DFT results

We ran r2SCAN+rVV10 on a Cr2AlC (0001)/cubic ZrO2 (111) junction (remark: this method failed a lab check: work of separation) and found that its interface separation energy is 2.20 J/m². We ran HSE06 on Mn4Pd5Ag (space group P4/mmm) (remark: not the ground state) and found that its electronic density of states near the Fermi level (within about 0.4 eV) is 0.281 states/eV per atom, its spin polarisation near the Fermi level is -19.58 % and its maximum local spin moment is 4.471 μ_B. We ran HSE06 on MoTaS4 (space group P-6m2) (-1.5% uniaxial strain along [0001]) and found that its calculated bandgap is 0.0 eV. When PbSnO3/CaSnO3 on a (001) PrScO3 substrate is calculated with a dielectric-dependent hybrid with spin–orbit coupling, the valence-band offset (PbSnO3 minus CaSnO3) is 1.327 eV, the calculated E_g(PbSnO3) is 3.028 eV and the calculated E_g(CaSnO3) is 4.611 eV. When TaFe2Ru (space group P4mm) is calculated with r²SCAN, the 5d-projected electron count per Ta site in the occupied bands is 3.9, the normalized first moment of the occupied Ta 5d projected density of states about E_F is -3.22 eV, the 3d-projected electron count per Fe site in the occupied bands is 6.7, the normalized first moment of the occupied Fe 3d projected density of states about E_F is -2.74 eV, the 4d-projected electron count per Ru site in the occupied bands is 7.4 and the normalized first moment of the occupied Ru 4d projected density of states about E_F is -3.03 eV. We ran r²SCAN on a (100) slab of L12 Pd3Sn (space group Pm-3m) (top layer 2 Pd, then PdSn) and found that its electron work function is 4.9 eV. When MgZr2Au (space group P4mm) (on the lattice of MgZr2Rh) is calculated with rSCAN, the electronic density of states near the Fermi level (within about 0.2 eV) is 0.486 states/eV per atom and the Fermi velocity averaged over the Fermi surface is 4.270 10⁵ m/s. We ran r2SCAN+U on Pb2Cu7(AsO4)6 (space group P-1) and found that its formation enthalpy is -1.3 eV per atom.